Simulation summary

Q: What does r2SCAN give for trigonal InGeO$_{3}$ (P$\bar{3}$1m, #162)?
A: The hull distance is 82 meV/atom, the cohesive energy is 4.63 eV atom⁻¹ and the calculated density is 5.36 g/cm^3.